DFT results

Ni7Pt2Fe2 (C2/m, monoclinic) by DFT (PBEsol) (remark: another spin order may be lower) -> magnetic moment 10.43 μB per formula unit
Al7Cu5Zr (Imm2, orthorhombic) by DFT (r2SCAN) -> magnetic moment 0.00 μB per formula unit
PuCrRbO6 (P21, monoclinic) by DFT (r2SCAN) -> magnetic moment 0.00 μB per formula unit
Ni4Mn3Mg (P4/mmm, tetragonal) by DFT (r2SCAN) (remark: the magnetic order is undecided) -> magnetic moment 0.00 μB per formula unit
CrFrSe2 (R3m, rhombohedral) by hybrid DFT (HSE06) (remark: another spin order may be lower) -> magnetic moment 3.0 μB per formula unit
TaCu3TeS3 (R3m, rhombohedral) by hybrid DFT (HSE06) -> magnetic moment 0.00 μB per formula unit
copper sulfate (I-4, tetragonal) by r2SCAN+D4 (remark: another spin order may be lower) -> magnetic moment 1.00 μB per formula unit
InCoSc (Cmcm, orthorhombic) by DFT (r2SCAN) -> magnetic moment 1.19 μB per formula unit
AgNi4Pt2Fe5 (Pmm2, orthorhombic) by LDA (VWN) (remark: another spin order may be lower) -> magnetic moment 16.34 μB per formula unit
Nb4Sn2C3 (P-3m1) by r2SCAN+rVV10 -> magnetic moment 0.00 μB per formula unit
cesium chlorate (R3m, rhombohedral) by DFT (r2SCAN) -> magnetic moment 0.00 μB per formula unit
GaCr2Ge (P-4m2, tetragonal) by DFT (r2SCAN) -> magnetic moment 2.39 μB per formula unit
Al3Ru4Mo (I4/mmm, tetragonal) by DFT (r2SCAN) -> magnetic moment 0.00 μB per formula unit
Hf3P2S3 (P3m1, trigonal) by r2SCAN+rVV10 -> magnetic moment 0.00 μB per formula unit
K4Cd2SnAs4 (I-42m) by DFT (r2SCAN) -> magnetic moment 0.00 μB per formula unit
IrY2Ca (Pnma, orthorhombic) by DFT (r2SCAN) -> magnetic moment 0.00 μB per formula unit